Q: What does r2SCAN meta-GGA give for a (203)-oriented TaV₃C surface (space group Pnma, no. 62)?
A: The surface formation energy is 2.98 J/m².

Q: What does r²SCAN+rVV10 give for a (001)-oriented FeSeS surface (space group P2₁3, no. 198) (8.3 Å thick)?
A: The surface formation energy is 1.30 J/m².